Calculated properties

crystal; space group; system; method; heat of formation [eV per atom]
ZnNiFe4O8; R3m, No. 160; -; r2SCAN+U; -1.59
Ag2CuAsS4; I-4, No. 82; -; HSE; -0.22
AlB5N3P3; Amm2; -; r2SCAN+rVV10; -0.25
Ga0.631In0.369P; F-43m, No. 216; random solid solution; r2SCAN+rVV10; -0.43